Calculated properties

[r2SCAN+rVV10] CdC10N2H8Br2 (Cmmm): exfoliation energy = 17.8 meV/Å², exfoliation energy = 35 meV/atom, layer ionisation energy = 5.40 eV, layer electron affinity = 3.81 eV
[HSE06 hybrid DFT] CdGe0.5Si0.5P2 (I-42d, no. 122), disordered solid solution: computed band gap with spin-orbit coupling = 2.01 eV
[HSE06 hybrid DFT] baddeleyite-type HfO2, Lu–Ba complex (LuHf–BaHf) (remark: the host may rearrange around Ba_Hf–Lu_Hf(0); shallow levels aren't counted): highest stable charge = 0 e
[r2SCAN with HSE06 band edges] wurtzite BN, substitutional C impurity at the N site (CN): zero phonon line (electron capture at charge 0) = 5.36 eV, relaxation energy (electron capture at charge 0) = 0.33 eV, mean phonon energy (electron capture at charge 0) = 135 meV, lower bound on the Huang Rhys factor (electron capture at charge 0) = 2.4, classical barrier to nonradiative capture (electron capture at charge 0) = 19.16 eV, emission peak if radiative (electron capture at charge 0) = 5.03 eV